Computed values

Formula, Symmetry, System, Method, Remark, Result
Y2CoSi2, C2/m, "(010) surface, 4.1 Å film", HSE06, -, WF 3.49 eV
La2Co3CuGe4, P-4m2, -, r2SCAN, -, density of states at the Fermi level 0.49 per eV per atom
Sc3Rh4, R-3, -, r2SCAN, -, ε1 at 633 nm -5.3; ε2 at 633 nm 17
K2PdC2, P-3m1, holes, r2SCAN+SOC, -, Seebeck coefficient at 900 K and a carrier concentration of 1e+18 cm⁻³ 801 uV/K; Seebeck coefficient at 900 K and a carrier concentration of 1e+19 cm⁻³ 607 uV/K; Seebeck coefficient at 900 K and a carrier concentration of 1e+20 cm⁻³ 408 uV/K; Seebeck coefficient at 900 K and a carrier concentration of 1e+21 cm⁻³ 210 uV/K
BaCuPTe4, I-4, -, r2SCAN, -, elastic constant C33 23.16 GPa; elastic constant C44 8.44 GPa; Poisson's ratio νH in the Hill approximation 0.350; isotropic aggregate VP 2.683 km s⁻¹; θD from elastic constants 129.7 K
In2Se3-oct/Cu2WS4 bilayer, -, -, HSE06 with r2SCAN's spin-orbit shift, -, calculated band gap of Cu2WS4 2.485 eV; calculated band gap of In2Se3-oct 1.504 eV
Ag(100) contact to single-layer ZrSe2, -, -, r2SCAN+rVV10, -, unrelaxed work of separation W_sep 0.853 J m⁻²; interlayer distance 2.53 Å; WF of the contact 4.34 eV
"amorphous germanium-silicon-sulfur (43 at.% Ge, 21 at.% Si and 36 at.% S)", -, -, r2SCAN+rVV10, a learned potential made the glass, phonon heat capacity Cv(500 K) in the harmonic approximation 0.487 J/g·K; phonon heat capacity Cv(600 K) in the harmonic approximation 0.495 J/g·K